We ran PET-OMAD-S (machine-learned potential) on Au2In3Sn (R3m) and found that its cell volume (hexagonal axes, Z = 3) is 425.4 Å³ and its volume per atom is 23.63 Å³.
When NaBeAs (P6_3/mmc) is calculated with r2SCAN, the cell volume is 112.6 Å³ and the number of formula units Z is 2.
We ran r2SCAN on Ti2Hg4O (P-3m1) and found that its cell volume (Z = 1) is 126.4 Å³ and its volume per atom is 18.06 Å³.
We ran r2SCAN on ZrRuCoGa (F-43m) and found that its cell volume is 232.0 Å³ and its number of formula units Z is 4.
We ran MACE-MPA-0 (machine-learned potential) on HfNiSi2 (Cmcm) and found that its cell volume is 232.9 Å³ and its number of atoms in the cell is 16.
We ran r2SCAN+rVV10 on Ba2MoO5 (Pnma) and found that its cell volume (Z = 4) is 480.3 Å³.
We ran r2SCAN on NbP3O10 (P2_1) and found that its cell volume (28 atoms) is 390.9 Å³ and its volume per atom is 13.96 Å³.
We ran r2SCAN+D3(BJ)-ATM on Ga3AlAs2P2 (Cm) and found that its cell volume is 340.7 Å³ and its number of atoms in the cell is 16.
When Ge3Cl8 (F-43c) is calculated with PET-MAD-S 1.6+D3(BJ) (machine-learned potential), the cell volume (176 atoms) is 5280 Å³.
When K2Na3Te3 (I4/m) is calculated with r2SCAN+rVV10, the cell volume (Z = 4) is 1010 Å³.
When Fe5Co6Ir (Cmmm) is calculated with r2SCAN, the cell volume is 281.3 Å³ and the number of formula units Z is 2.
When B2 ZrRu (Pm-3m) is calculated with r2SCAN, the cell volume is 34.64 Å³, the number of atoms in the cell is 2 and the volume per atom is 17.32 Å³.
When YNi2Ga2C (P4/mmm) is calculated with r2SCAN, the cell volume (6 atoms) is 82.13 Å³.
When ZrTa3C4 (I4/mmm) is calculated with GAM, the cell volume is 180.7 Å³, the number of formula units Z is 2 and the volume per atom is 11.29 Å³.
When Rb2CsNbO4 (I-42m) is calculated with PBEsol, the cell volume is 391.3 Å³, the number of atoms in the cell is 16 and the volume per atom is 24.46 Å³.
We ran r2SCAN on Ca2LaAgF8 (I4/mmm) and found that its cell volume is 350.9 Å³, its number of formula units Z is 2 and its volume per atom is 14.62 Å³.
When SnO2 (P4_2/nmc) is calculated with BLYP, the cell volume is 75.77 Å³, the number of formula units Z is 2 and the volume per atom is 12.63 Å³.
When HfZrTiSe6 (Cm) is calculated with rev-vdW-DF2, the cell volume is 428.1 Å³ and the number of atoms in the cell is 18.
We ran r2SCANh on CdCl2-type FeCl2 and found that its cell volume (hexagonal axes, 9 atoms) is 203.3 Å³.
When PuSi2 (P6/mmm) is calculated with MACE-MPA-0 (machine-learned potential) (remark: not the ground state), the cell volume (3 atoms) is 55.57 Å³.
We ran PBEsol on Ba3Pb2Nb4O15 (P3m1) and found that its cell volume (24 atoms) is 332.6 Å³.
We ran r2SCAN on Pd4In3 (R-3) and found that its cell volume (hexagonal axes) is 719.7 Å³ and its number of atoms in the cell is 42.
We ran r2SCAN on Ta4Pd (I4/m) and found that its cell volume is 174.8 Å³ and its number of formula units Z is 2.
When LiCoAsO4 (Pnma) is calculated with r2SCAN+U, the cell volume is 305.8 Å³, the number of formula units Z is 4 and the volume per atom is 10.92 Å³.
When Hf2Ti3Ge4 (P21/c) is calculated with r2SCAN, the cell volume is 301.9 Å³, the number of formula units Z is 2 and the volume per atom is 16.77 Å³.
When Sr2PdPtSn6 (Amm2) is calculated with r2SCAN, the cell volume (20 atoms) is 526.2 Å³.
We ran r2SCAN on Pt5Ni4 (C2/m) and found that its cell volume is 242.0 Å³, its number of formula units Z is 2 and its volume per atom is 13.45 Å³.
When Zr4RuPd (P4/mmm) is calculated with SevenNet-0 (machine-learned potential), the cell volume is 119.4 Å³ and the number of formula units Z is 1.
When Ti2Zn2N (P-3m1) is calculated with r2SCAN+D4, the cell volume is 66.05 Å³ and the number of atoms in the cell is 5.
We ran r2SCAN on Na3PO3S (R3c) and found that its cell volume (hexagonal axes, Z = 6) is 714.2 Å³.
When SnSi2C3 (P3m1) is calculated with rev-vdW-DF2, the cell volume is 76.05 Å³, the number of formula units Z is 1 and the volume per atom is 12.68 Å³.
We ran rVV10 on Sn3ZrSe8 (P-3m1) and found that its cell volume is 323.7 Å³ and its number of atoms in the cell is 12.